DFT results

ordered Mo0.5W0.5FeAs2 (#6) by PBEsol -> cell volume per atom 14.9 Å³ per atom
Ag3Sn2Ge3P6 (#217), vacant Ag site by DD-RSH-CAM -> (−/0) acceptor level above the valence band 0.02 eV, (−/0) acceptor level below the conduction band 0.38 eV
ordered CuIn0.5Ga0.5Te2 (#121) by r2SCANh -> cell volume per atom 28.7 Å³ per atom
La2Au3Al4Si2 (#65) by r²SCAN -> bare Drude plasma energy 4.23 eV, lowest of the three principal unscreened plasma energies 2.96 eV, lowest volume plasmon energy Ep 14.42 eV, −ε1/ε2 at 633 nm 0.01, solar absorptance of an opaque sample 43 %, visible light transmittance of a 10 nm film 32 %
amorphous Si0.12As0.07Sb0.1Te0.71 by r2SCAN+D3 (remark: a learned potential made the glass) -> form. energy 0.048 eV per atom
LaPd5 (#191) by r²SCAN -> plasma frequency 4.0 eV, rms Fermi velocity 0.31 ×10⁶ m/s, N(EF) for both spins 1.17 per eV per atom, λep 0.70, transport electron-phonon coupling constant 0.79, phonon energy at which the cumulative transport electron-phonon coupling reaches half its total 7.4 meV
ZnGeAsP (#9), vacant Ge site by r2SCAN with HSE06 band edges -> unpaired-spin count for q = 0 0.00, unpaired-spin count for q = -2 0.00, unpaired-spin count for q = -3 1, unpaired-spin count for q = -4 0.00
AgP3Se6 (#5), mobile electrons by r2SCAN with spin–orbit coupling (remark: The undoped crystal's own electrons and holes change the coefficient by 10 μV/K or more up to 10¹⁸ per cm³ at 900 K, and the second set's often at heavier doping and lower temperature too. Those values hang on the gap, and on giving electrons and holes the same relaxation time. r2SCAN usually makes a gap too narrow. HSE06 gives these bands a gap of 1.38 eV) -> highest power factor normalised by the relaxation time at room temperature 6.7 ×10¹⁰ W/(m K² s), highest power factor normalised by the relaxation time at 600 K 19 ×10¹⁰ W/(m K² s), highest power factor normalised by the relaxation time at 900 K 29 ×10¹⁰ W/(m K² s)
ordered Zr0.5Ti0.5MnCoGa (#115), 1 + 1 superlattice by optB88-vdW -> DOS near EF (about ±0.4 eV) 1.060 states/eV per atom, spin polarization around the Fermi energy -60.19 %, highest spin moment of any atom 0.912 μB
La2Ni3IrAs4 (P-4m2) by r²SCAN -> net magnetic moment μ 0.12 μ_B/atom
SrZrN2 (I41/amd) by r²SCAN -> dNN(Zr–N) 2.18 Å, dNN(Sr–N) 2.47 Å
LiLaSnTe3 (#11) by r2SCAN+rVV10 -> zz component of the Li electric-field-gradient tensor in its principal axis system 0.036 ×10²¹ V/m², ηQ(Li) 0.87, absolute value of the nuclear quadrupole coupling constant of lithium 0.035 MHz, max. NQR freq. (Li) 0.020 MHz, zz component of the La electric-field-gradient tensor in its principal axis system 5.56 ×10²¹ V/m², ηQ(La) 0.59
SrLaTa2O3N3 (P1) by r²SCAN (remark: signs depend on the cell's orientation) -> e31 2.56 C/m², e32 2.45 C/m², e33 6.65 C/m², e34 0.04 C/m², e35 -0.46 C/m², e36 0.61 C/m²
CsW2O2F9 (#13) by r²SCAN -> dNN(W–O) 1.69 Å, dNN(W–F) 1.87 Å, dNN(Cs–F) 3.13 Å
Y2Te4O11 (#15), at 600 K by r²SCAN -> phonon frequency at 50% of cumulative κ_lat (grain size 100 nm) 51 cm⁻¹, phonon frequency at 90% of cumulative κ_lat (grain size 100 nm) 228 cm⁻¹
Ra2FeSbO6 (#225) by r2SCAN+U shifted to the HSE06 gap -> optical absorption edge at 10 μm⁻¹ (direct transitions only) 3.60 eV, α_direct at λ = 589 nm 0.00 per μm, photovoltaic efficiency limit of a 0.5 μm film from direct optical transitions 1.5 %